Calculated properties

PtGe7Te16 (No. 82) | r2SCAN+rVV10 | unit cell volume (Z = 2) 1528 Å³
In2Ga (No. 189) | SevenNet-l3i5 (machine-learned potential) | unit cell volume 224.6 Å³ | number of formula units Z 3